DFT-r2SCAN run on BaUO3 (Pnma) (remark: the magnetic order is undecided) finished: largest atom-resolved magnetic moment = 1.65 μ_B, μ_0M_s = 0.27 T
DFT-r2SCAN run on CoAsS (No. 198) finished: phonon free energy Fph(50 K) = 50 meV/atom, phonon free energy Fph(100 K) = 49 meV/atom, phonon free energy Fph(200 K) = 39 meV/atom, phonon free energy Fph(298 K) = 21 meV/atom, phonon free energy Fph(600 K) = -75 meV/atom, phonon free energy Fph(1000 K) = -260 meV/atom
DFT-PBEsol run on ScGaAl2N4 (P4mm) finished: frequency of the lowest Γ-point optical mode (negative values denote imaginary frequencies) = 149.0 1/cm
DFT-r2SCAN run on BaSrTa2O7 (No. 71), at 300 K finished: median vg (heat carriers, lowest-κ direction) = 2.0 km/s, median τph (heat carriers, lowest-κ direction) = 24 ps
DFT-PBEsol run on TaV3CN (No. 44) finished: E_form = -0.69 eV atom⁻¹
r2SCAN+rVV10 run on C12H8Br2MnN4 (No. 58) finished: C–H nearest-neighbor distance = 1.08 angstrom, C–N nearest-neighbor distance = 1.16 angstrom, closest C–C contact distance = 1.38 angstrom, Mn–N nearest-neighbor distance = 2.25 angstrom, Mn–Br nearest-neighbor distance = 2.68 angstrom
DFT-HSE06 run on TiSnO4 (No. 109), N substitutional on O, site 8b at 0 0.2 0.24 finished: (0/1−) charge transition level above the VBM = 1.60 eV, (0/1−) charge transition level below the CBM = 1.84 eV
DFT-r2SCAN run on Fe3CoAl4 (No. 123) finished: iron 3d density of states at the Fermi energy per eV per iron atom = 0.40, cobalt 3d density of states at the Fermi energy per eV per cobalt atom = 0.17, aluminum 3p density of states at the Fermi energy per eV per aluminum atom = 0.073
Boltzmann equation in r2SCAN+U run on Mn2CrSbO6 (No. 146), temperature: 300 (remark: without scattering by spins) finished: average κ_lat (r2SCAN+U, 300 K) = 9.40 W/(m K), lowest directional κL at 300 K (r2SCAN+U, phonon BTE) = 6.89 W/(m K), lattice thermal conductivity anisotropy κ_max/κ_min at 300 K (r2SCAN+U, BTE) = 1.54
HSE06 + SOC run on Zn0.9375Mg0.0625S0.9375Te0.0625/ZnxMg1−xSe (x = 0.9375) heterojunction on a (001) ZnSe substrate finished: conduction band discontinuity ΔEc (positive if higher in Zn0.9375Mg0.0625Se) = -0.169 eV, valence band discontinuity ΔEv (positive if higher in Zn0.9375Mg0.0625S0.9375Te0.0625) = -0.160 eV, calculated band gap of Zn0.9375Mg0.0625S0.9375Te0.0625 = 2.699 eV, calculated band gap of Zn0.9375Mg0.0625Se = 2.371 eV
DFT-r2SCAN run on ZrPdSn (No. 216) finished: Pd–Sn nearest-neighbor distance = 2.75 angstrom, Zr–Pd nearest-neighbor distance = 2.75 angstrom
TASK run on high-pressure clinoenstatite (MgSiO3), Sb substitutional on Si, 12.5% Sb finished: total magnetic moment per cell = 0.996 μ_B, maximum spin magnetic moment on a single atom = 0.256 μ_B